Crystal & Case & Theory & Remark & Result \\
\hline
monoclinic hafnium(IV) oxide & diffusion of interstitial Cu, charge state +1 & RPA+ on r2SCAN's orbitals & this method missed its lab check & E$_{m}$ in the (1 0 0) plane 2.05 eV \\
4H-carborundum & diffusion of interstitial P, charge state -1 & CCSD(T) embedded in RPA+ & this method missed its lab check & E$_{m}$ in the (0 0 1) plane 1.30 eV \\